{"compound": "monoclinic ZrNbSi₂", "space_group": "P2₁/m, No. 11", "method": "HISS", "unit cell volume (Z = 2) [Å³]": 129.1}
{"compound": "tetragonal W₄SiC", "space_group": "P4/mcc, No. 124", "method": "PET-MAD-S 1.6 (machine-learned potential)", "volume of the unit cell [Å³]": 158.4, "number of formula units Z": 2}
{"compound": "clinopyroxene SrMnGe₂O₆", "method": "r²SCAN+U", "cell volume [Å³]": 523.6, "number of formula units Z": 4}
{"compound": "monoclinic ordered GeTe₀.₅Se₀.₅", "space_group": "Pm, No. 6", "method": "r2SCAN meta-GGA", "unit cell volume [Å³]": 104.3, "number of atoms in the cell": 4}
{"compound": "cubic Zr₂MoRh", "space_group": "Fm-3m, No. 225", "method": "r2SCAN meta-GGA", "cell volume [Å³]": 285.8, "number of atoms in the cell": 16, "volume per atom [Å³]": 17.86}
{"compound": "triclinic Sr₂Te₃", "space_group": "P-1, No. 2", "method": "HSE06 hybrid DFT", "unit cell volume (Z = 1) [Å³]": 188.9}
{"compound": "EuInBS4", "space_group": "Cc", "method": "r²SCAN+rVV10", "volume of the unit cell (Z = 4) [Å³]": 618.5}
{"compound": "monoclinic LiCo₂O₄", "space_group": "P2/m, No. 10", "method": "r²SCAN+U", "unit cell volume (Z = 1) [Å³]": 64.96}
{"compound": "hexagonal BaNi₄PbSi₂", "space_group": "P-6m2, No. 187", "method": "SevenNet-0 (machine-learned potential)", "unit cell volume [Å³]": 144.8, "number of atoms in the cell": 8}
{"compound": "tetragonal Au₃InSb₂", "space_group": "I4/mmm, No. 139", "method": "SG4", "cell volume V (Z = 2) [Å³]": 268.2}
{"compound": "orthorhombic Ce₂Co₃Ga₅", "space_group": "Ibam, No. 72", "method": "r2SCAN meta-GGA", "cell volume (Z = 4) [Å³]": 679.2}
{"compound": "orthorhombic ordered Sn₀.₅Ge₂.₅C", "space_group": "Cmm2, No. 35", "method": "DFT (PBEsol)", "volume of the conventional unit cell (16 atoms) [Å³]": 287.7}
{"compound": "trigonal InGeSe₃", "space_group": "P-31m, No. 162", "method": "r2SCAN meta-GGA", "unit cell volume [Å³]": 269.1, "number of atoms in the cell": 10}
{"compound": "rhombohedral YZrP₂", "space_group": "R-3m, No. 166", "method": "PET-OMAD-S (machine-learned potential)", "conventional cell volume (hexagonal axes, 12 atoms) [Å³]": 236.2}
{"compound": "orthorhombic Fe₂TcO₃Cl₄", "space_group": "Immm, No. 71", "method": "r²SCAN+U+rVV10", "volume of the unit cell [Å³]": 345.8, "number of formula units Z": 2}
{"compound": "tetragonal HfRhPdZn", "space_group": "I-4m2, No. 119", "method": "r2SCAN meta-GGA", "volume of the conventional unit cell [Å³]": 123.7, "number of formula units Z": 2}